Computed values

1. tetragonal Ni2ZnGa (space group P4/mmm): r2SCAN volume per atom 11.8 Å³/atom
2. cubic In4BiSb3 (space group P-43m), under uniaxial strain of +2.4% in the [001] direction: MACE-MPA-0 (machine-learned potential) strain energy 1.736 meV atom⁻¹, longitudinal stress in uniaxial tension (+) or compression (−) 0.659 GPa
3. orthorhombic K3Y(BO3)2 (space group Pnnm), free holes: HSE06 + spin-orbit coupling peak relaxation-time-normalized power factor at room temperature 7.8 ×10¹⁰ W/(m K² s), peak relaxation-time-normalized power factor at 600 K 18 ×10¹⁰ W/(m K² s), peak relaxation-time-normalized power factor at 900 K 23 ×10¹⁰ W/(m K² s)
4. monoclinic FeSnF6 (space group C2/m): r2SCAN+U magnetic moment per atom 0.00 μB/atom